DFT results

| Crystal | Space group | System | Theory | Remark | Result |
|---|---|---|---|---|---|
| YbRhIn | Pnma | - | r2SCAN meta-GGA | - | principal EFG component V$_{zz}$ at the Rh site 4.75 ×10²¹ V/m²; electric field gradient asymmetry η at the rhodium nucleus 0.93; principal EFG component V$_{zz}$ at the In site -8.35 ×10²¹ V/m²; electric field gradient asymmetry η at the indium nucleus 0.30; absolute value of the nuclear quadrupole coupling constant of indium 156 MHz; highest nuclear quadrupole resonance frequency of indium 25.8 MHz |
| trigonal Cs$_3$O$_8$P$_2$Tm | P-3m1 | - | r2SCAN meta-GGA | 4f levels left out | energy above the hull (EAH) 0.0 meV/atom; volumetric mass density 5.17 g/cm3 |
| NiGe(010)/Ge(001) interface with As substituted for Ge | - | 1.55×10¹⁴ cm⁻² | r2SCAN meta-GGA | the Fermi level reaches a band edge; an idealized interface; this method failed its lab check | electron Schottky barrier height 0.31 eV; p-type Schottky barrier height 0.05 eV |
| monoclinic KNa$_2$NiO$_2$ | P2$_1$/c | - | r2SCAN meta-GGA | - | formation enthalpy -1.21 eV per atom |
| rhombohedral O$_9$Sc$_4$Sr$_3$ | R-3 | - | HSE06 hybrid DFT | - | lowest zone-centre optic mode frequency (negative when imaginary) -125.7 cm^-1 |
| orthorhombic AlY$_2$Zn$_2$ | Immm | - | r2SCAN meta-GGA | - | N(E$_F$) 0.77 per eV per atom |
| orthorhombic CaLa$_2$PdPt$_2$Sn$_3$ | Amm2 | - | r2SCAN meta-GGA | - | number of 5d electrons per platinum atom in filled states 9.1; E$_F$-referenced center of mass of the occupied Pt 5d partial DOS -3.29 eV; number of 5s electrons per tin atom in filled states 1.4; E$_F$-referenced center of mass of the occupied Sn 5s partial DOS -7.46 eV; number of 5p electrons per tin atom in filled states 2.9; E$_F$-referenced center of mass of the occupied Sn 5p partial DOS -2.66 eV |
| nabimusaite (Ca$_{12}$FKO$_{26}$S$_2$Si$_4$) | - | - | r2SCAN shifted to the HSE06 gap | - | zero-frequency electronic refractive index 1.67; ε$_{inf}$ 2.78; refractive index n (λ = 589 nm) 1.68; Δn (long-wavelength limit) 0.015; 589 nm birefringence 0.015; ν$_d$ 62 |
| monoclinic CdO$_6$Sr$_2$W | P2$_1$/c | evaluated at temperature T = 300 K | r2SCAN meta-GGA | - | lattice thermal conductivity κ$_L$ of an individual 100 nm crystallite along the a axis 2.1 W m-1 K-1; grain-interior phonon thermal conductivity parallel to b at 100 nm grain size 2.0 W m-1 K-1; intragrain lattice thermal conductivity along c for a grain size of 100 nm 2.2 W m-1 K-1 |
| tetragonal AsTe$_3$Y$_4$ | I4/mmm | - | r2SCAN+rVV10 | - | interband contribution to ε$_2$ at 3 eV 4.6; interband contribution to ε$_2$ at 5 eV 9.3 |
| AlB2-type B$_2$Cr | P6/mmm | - | r2SCAN meta-GGA | - | thermal pressure coefficient along the a axis at 300 K 4.0 MPa/K; thermal pressure coefficient along the b axis at 300 K 4.0 MPa/K; thermal pressure slope ∂P$_{th}$/∂T along c at 300 K 4.8 MPa/K |
| trigonal S$_6$Sn$_2$Ti | P-31m | - | r2SCAN+rVV10 | - | calculated minimum direct band gap 0.561 eV |
| B1 BaTe | - | holes | r2SCAN + SOC | - | Seebeck coefficient at 300 K and a carrier concentration of 1e+18 cm⁻³ 485 μV K⁻¹; Seebeck coefficient at 300 K and a carrier concentration of 1e+19 cm⁻³ 290 μV K⁻¹; Seebeck coefficient at 300 K and a carrier concentration of 1e+20 cm⁻³ 120 μV K⁻¹; Seebeck coefficient at 300 K and a carrier concentration of 1e+21 cm⁻³ 46 μV K⁻¹ |
| Cd2Sn2As3P | C2 | (101) surface | r2SCAN meta-GGA | - | surface formation energy 0.61 J m-2 |
| Ca4PdO6 | R-3c | at 300 K | r2SCAN meta-GGA | - | median mean free path of heat-carrying phonons 13 nm; thermal-conductivity-weighted median phonon group velocity 3.5 km s⁻¹; median relaxation time τ of the heat carriers 3.4 ps |
| tetragonal GeMn$_6$V | P4/mmm | - | r2SCAN meta-GGA | - | unscreened Drude plasma energy 3.62 eV; lowest bare plasma energy over all polarisations 3.56 eV; lowest volume plasmon energy E$_p$ 15.20 eV; solar absorptance of an opaque sample 49 %; visible light transmittance of a 10 nm film 32 %; hyperbolic bandwidth 0.00 eV |
| rhombohedral AgF$_{12}$Na$_6$ | R-3 | - | r2SCAN meta-GGA | - | resistivity–mean free path product along the worst axis 583 ×10⁻¹⁶ Ω m²; charge-current spin polarization P$_j$ -25 % |
| hexagonal GaMgSm | P-62m | - | HSE06 hybrid DFT | - | Seebeck coefficient S$_a$ of the undoped material at 300 K -4 μV K⁻¹; Seebeck coefficient S$_a$ of the undoped material at 600 K -12 μV K⁻¹; Seebeck coefficient S$_a$ of the undoped material at 900 K -28 μV K⁻¹; Seebeck coefficient along c at zero doping and T = 300 K -26 μV K⁻¹; Seebeck coefficient along c at zero doping and T = 600 K -38 μV K⁻¹; Seebeck coefficient along c at zero doping and T = 900 K -32 μV K⁻¹ |
| orthorhombic As$_2$Ce$_2$O$_9$ | Cmce | - | r2SCAN meta-GGA | - | electron DOS effective mass 24 m_e; effective density of states at the conduction band edge at 300 K 2.9e+21 cm^-3; energy separation to the next conduction band 0.00 eV; effective mass of a hole (m*$_h$) 7.2 m_e; hole density-of-states effective mass 9.4 m_e; hole effective density of states (Nv) at 300 K 7.2e+20 cm^-3 |
| monoclinic La$_2$MnS$_6$Zr | P2$_1$/c | neutral missing sulfur atom, 4e site (0.26, 0.69, 0.44), under S-rich conditions | r2SCAN meta-GGA | - | unrelaxed defect formation energy 4.37 eV |
| orthorhombic AsBa$_2$MgP | Cmc2$_1$ | - | r2SCAN + SOC | - | Seebeck coefficient S$_a$ of the undoped material at 600 K -495 μV K⁻¹; Seebeck coefficient S$_a$ of the undoped material at 900 K -420 μV K⁻¹; intrinsic Seebeck coefficient along the b axis at 600 K -240 μV K⁻¹; intrinsic Seebeck coefficient along the b axis at 900 K -210 μV K⁻¹; Seebeck coefficient along c at zero doping and T = 600 K -430 μV K⁻¹; Seebeck coefficient along c at zero doping and T = 900 K -378 μV K⁻¹ |
| trigonal MgO$_2$Zn | P3m1 | - | r2SCAN meta-GGA | - | electron Fröhlich coupling constant 1.09; electron polaron stabilization energy 85 meV; m*$_{pol}$ (electron) 0.35 m_e; Fröhlich coupling constant α for holes 2.78; hole polaron stabilization energy 223 meV; polaron-renormalized hole effective mass 4.4 m_e |
| cubic CSc$_6$Sn$_2$ | Fm-3m | - | r2SCAN meta-GGA | - | 400–700 nm absorption cross section per volume of a sphere in water in the small-particle limit 14 μm²/μm³; 700–1350 nm absorption cross section per volume of a sphere in water in the small-particle limit 8.0 μm²/μm³ |
| AlN$_2$Sc | - | film, in (001) orientation,, ~8 Å slab cut parallel to {100} of the cubic parent structure, with Y occupying the outermost Sc sites | r2SCAN meta-GGA | - | WF 2.04 eV |